{"compound": "PtNiGe", "space_group": "P4/nmm", "method": "PBEsol+DMFT", "Sommerfeld parameter γ [mJ/(mol K²)]": 0.939}
{"compound": "MoAlO4", "space_group": "Cmmm", "method": "PBEsol+DMFT", "Sommerfeld parameter γ [mJ/(mol K²)]": 4.950}
{"compound": "Pd4GeSi", "space_group": "P4/mmm", "method": "PBEsol+DMFT", "Sommerfeld parameter γ [mJ/(mol K²)]": 5.172}
{"compound": "Nb2AlN", "space_group": "P6_3/mmc", "method": "PBEsol+DMFT", "Sommerfeld parameter γ [mJ/(mol K²)]": 2.700}
{"compound": "TaV2", "space_group": "Cmmm", "method": "PBEsol+DMFT", "Sommerfeld parameter γ [mJ/(mol K²)]": 15.075}
{"compound": "TiVC", "space_group": "Cmmm", "method": "PBEsol+DMFT", "Sommerfeld parameter γ [mJ/(mol K²)]": 4.590}
{"compound": "Ta3FeNi", "space_group": "Cmmm", "system": "(1+1) SL", "method": "PBEsol+DMFT", "Sommerfeld parameter γ [mJ/(mol K²)]": 25.090}
{"compound": "Mn6N", "space_group": "P-31m", "method": "PBEsol+DMFT", "Sommerfeld parameter γ [mJ/(mol K²)]": 28.651}
{"compound": "V6GaIr", "space_group": "Pm-3", "system": "1 + 1 superlattice", "method": "PBEsol+DMFT", "Sommerfeld parameter γ [mJ/(mol K²)]": 24.016}
{"compound": "MnAl6", "space_group": "Cmcm", "system": "-1.5% uniaxial strain parallel to [001]", "method": "PBEsol+DMFT", "Sommerfeld parameter γ [mJ/(mol K²)]": 5.502}
{"compound": "SrNiZnAl2", "space_group": "I4mm", "method": "PBEsol+DMFT", "Sommerfeld parameter γ [mJ/(mol K²)]": 7.725}
{"compound": "YNbSi (001)", "space_group": "I4/mmm", "system": "15.5 Å thick", "method": "PBEsol+DMFT", "Sommerfeld parameter γ [mJ/(mol K²)]": 6.471}